First-principles data

* CaGe2Al2 in P4/nmm: BEEF-vdW unit-cell volume (10 atoms) 216.4 Å³, volume per atom 21.64 Å³